formula; space group; functional; interband contribution to ε2 at 0.5 eV; interband contribution to ε2 at 0.75 eV; interband contribution to ε2 at 1 eV; interband contribution to ε2 at 1.25 eV; interband contribution to ε2 at 1.5 eV; interband contribution to ε2 at 2 eV
Ca2Rh2Sn; C2/c; r²SCAN; 46; 36; 29; 24; 22; 19